DFT results

## La$_{2}$ScAlO$_{6}$ (P4/mmm, no. 123)
SevenNet-l3i5 (machine-learned potential) results
cell volume: 123.0 Å³
number of atoms in the cell: 10

## Fe$_{2}$AlO$_{4}$ spinel
PET-OMat-S (machine-learned potential) results
volume of the conventional unit cell: 581.7 Å³
number of atoms in the cell: 56

## SrB2S4 (Cc)
r²SCAN results
cell volume (Z = 4): 565.0 Å³

## beta-magnesium molybdate
BEEF-vdW results
cell volume (Z = 8): 676.3 Å³

## ordered ZnS$_{0.25}$Se$_{0.5}$Te$_{0.25}$ (R3m, no. 160)
r²SCAN results
cell volume (hexagonal axes): 462.2 Å³
number of atoms in the cell: 24

## mohite (dicopper tin trisulfide)
GGA-PBE results
cell volume V (24 atoms): 494.9 Å³

## Cs$_{2}$SbOF$_{5}$ (I4mm, no. 107)
SevenNet-l3i5 (machine-learned potential) results
unit-cell volume: 418.5 Å³
number of atoms in the cell: 18

## silver indium telluride (AgInTe$_{2}$) (Pmc2$_{1}$, no. 26)
r²SCAN+rVV10 results
unit-cell volume (Z = 2): 267.3 Å³

## Cd2SSe (P3m1)
LDA results
unit cell volume: 103.8 Å³
number of formula units Z: 1
volume per atom: 25.95 Å³

## ordered Hg$_{0.5}$Cd$_{0.5}$Te (R-3m, no. 166)
GGA-PBEsol results
volume of the unit cell (hexagonal axes, 12 atoms): 325.8 Å³

## Ba$_{2}$Ga$_{3}$Si (P6/mmm, no. 191)
GGA-PBEsol results
volume of the conventional unit cell (Z = 2): 321.0 Å³

## Cd$_{4}$Mg$_{2}$STe$_{5}$ (P3m1, no. 156)
r²SCAN+D3(BJ)-ATM results
volume of the unit cell (Z = 1): 389.0 Å³
volume per atom: 32.41 Å³

## B2 TiPd
r²SCAN results
volume of the unit cell: 31.48 Å³
number of atoms in the cell: 2

## IrCo2 (P-3m1)
GGA-PBE results
conventional cell volume: 37.31 Å³
number of formula units Z: 1
volume per atom: 12.44 Å³

## Hf$_{2}$Sn (I4/mmm, no. 139)
r²SCAN+SOC results
volume of the unit cell (Z = 2): 129.7 Å³
volume per atom: 21.62 Å³

## LaRhZnGe2 (I-4m2)
AM05 results
unit cell volume: 184.6 Å³
number of formula units Z: 2
volume per atom: 18.46 Å³

## ScZrN (P-6m2, no. 187)
LDA results
cell volume V (6 atoms): 90.52 Å³

## NbMoRh$_{6}$ (P-6m2, no. 187)
r²SCAN results
conventional cell volume (Z = 1): 114.1 Å³
volume per atom: 14.26 Å³

## MnCoAs (Pnma, no. 62)
r²SCAN results
unit cell volume: 159.2 Å³
number of atoms in the cell: 12

## LiCuHgSiS$_{4}$ (I-4, no. 82)
r²SCAN results
unit cell volume (16 atoms): 317.4 Å³
volume per atom: 19.84 Å³

## CsCP (R3m, no. 160)
HSE06 results
unit cell volume (hexagonal axes, 9 atoms): 381.9 Å³

## Na$_{2}$NiP$_{2}$ (Cmcm, no. 63)
r²SCAN results
unit cell volume (20 atoms): 384.6 Å³

## ZrSe2 (C2/m)
LDA results
cell volume (Z = 6): 428.2 Å³

## Ba$_{2}$YAs$_{3}$ (C2/m, no. 12)
r²SCAN results
cell volume V: 781.7 Å³
number of atoms in the cell: 24
volume per atom: 32.57 Å³

## Hf$_{2}$NbTe$_{6}$ (P-31m, no. 162)
rVV10 results
unit cell volume: 269.4 Å³
number of atoms in the cell: 9

## AlNbO$_{3}$ (P-62m, no. 189)
r²SCAN results
unit cell volume (Z = 6): 315.3 Å³
volume per atom: 10.51 Å³

## GaY$_{2}$ScN$_{4}$ (Cm, no. 8)
HSE06 results
cell volume V: 203.1 Å³
number of formula units Z: 2
volume per atom: 12.70 Å³

## uranium trisilicide (USi$_{3}$) (Pm-3m, no. 221)
r²SCAN results
unit cell volume (4 atoms): 65.24 Å³

## Li$_{3}$Mn$_{2}$Cl$_{8}$ (C2/m, no. 12)
r²SCAN+U results
cell volume: 540.5 Å³
number of formula units Z: 2

## barium pernitride (BaN$_{2}$) (C2/c, no. 15)
GGA-PBEsol results
unit cell volume: 213.1 Å³
number of formula units Z: 4

## Cd3HgS2Te2 (R3m)
PET-OMAD-S (machine-learned potential) results
volume of the unit cell (hexagonal axes): 704.5 Å³
number of formula units Z: 3

## TmBS$_{3}$ (P6$_{3}$/m, no. 176)
r²SCAN results
cell volume: 218.3 Å³
number of atoms in the cell: 10
volume per atom: 21.83 Å³